Calculated properties

At the HSE06 level, UGeMoO6 [P42nm] shows a calculated Eg (direct) of 2.24 eV.

At the GGA-PBEsol level, Be4CdTe5 [I-4m2] shows a C13 of 40.70 GPa, a C33 of 91.54 GPa, a C44 of 37.60 GPa, a Poisson's ratio from the Hill-averaged bulk and shear moduli of 0.262, an aggregate compressional wave velocity VP of 4.256 km/s and a transverse sound velocity vt of the polycrystalline aggregate of 2.416 km/s.

According to r²SCAN, wurtzite-stannite Cu2HgGeS4 [Pmn21] (at 300 K) has a κL ∥ a (within one 100 nm grain) of 1.1 W/(m K), an intragranular κ_lat along the b axis (grain size 100 nm) of 0.73 W/(m K) and a lattice contribution to the thermal conductivity along c within one grain of size 100 nm of 0.88 W/(m K).

According to r²SCAN, NaCuMg2F8 [Cmmm] has a valence-band separation Ev1 − Ev2 within the VBM spin channel of 0.00 eV.

At the r2SCAN+U level, Mn2ZrGe4O12 [P4/nbm] shows a vibrational Helmholtz free energy at 50 K of 73 meV atom⁻¹, a vibrational Helmholtz free energy at 100 K of 72 meV atom⁻¹, a vibrational Helmholtz free energy at 200 K of 64 meV atom⁻¹, a vibrational Helmholtz free energy at 298 K of 49 meV atom⁻¹, a vibrational Helmholtz free energy at 600 K of -33 meV atom⁻¹ and a vibrational Helmholtz free energy at 1000 K of -195 meV atom⁻¹.

At the r²SCAN level, W5B2S [I4/mcm] shows an atomic volume of 12.4 Å³ per atom.

According to WC, zinc-blende SiGe [F-43m] (+1.5% [110] uniaxial strain) has an E_strain of 2.102 meV atom⁻¹ and a uniaxial tensile stress (negative in compression) of 2.074 GPa.

According to r2SCAN+rVV10, PtSn3S8 [R-3m] (600 K) has a κ-weighted median phonon group velocity for transport along the most conductive direction of 2.7 km/s and a median lifetime of heat-carrying phonons along the direction of highest thermal conductivity of 11 ps.